DFT results

## Al7GaO12 (space group No. 148)
r2SCAN meta-GGA results
frequency of the strongest IR mode: 554 1/cm
maximum IR mode intensity: 3208 km/mol
total IR intensity: 16205 km/mol
ωLO,max: 883 1/cm

## GaAu8Mg2 (space group No. 71)
r2SCAN meta-GGA results
Au 5d PDOS at EF (states/eV/Au atom): 0.062
Ga 4s PDOS at EF (states/eV/Ga atom): 0.10
Ga 4p PDOS at EF (states/eV/Ga atom): 0.35

## SnZnSbAs (space group No. 9), vacant arsenic site, in the growth that favours it most
r²SCAN+rVV10 with HSE06 band edges results
formation energy E_f of the defect with charge 0 for a Fermi level at the top of the valence band: 1.47 eV
formation energy E_f of the defect with charge -1 for a Fermi level at the top of the valence band: 1.48 eV

## Gd3NbO7 (space group C2221), (011) surface, ending in O over O and O, from the bulk band edges
HSE06 hybrid DFT results
E_vac − E_CBM: 2.7 eV

## Co2O5P (space group No. 15)
r²SCAN+U results
density ρ: 4.40 g cm⁻³

## TiVSiC3 (space group No. 156), at 1.5 GPa
PET-OMat-S (machine-learned potential) results
remark: without LO-TO splitting
highest optical phonon frequency at Γ: 772 1/cm

## inverse spinel magnesium orthotitanate (space group No. 74)
SCAN+rVV10 results
ΔE relative to Fd-3m: 20.43 meV per atom

## CrTiMoO6 (space group P42nm), at 300 K
r²SCAN+U results
phonon thermal conductivity in the a direction inside one 100 nm grain: 4.7 W m⁻¹ K⁻¹
grain-interior phonon thermal conductivity parallel to b at 100 nm grain size: 4.7 W m⁻¹ K⁻¹
lattice thermal conductivity along the c axis within a single 100 nm grain: 4.3 W m⁻¹ K⁻¹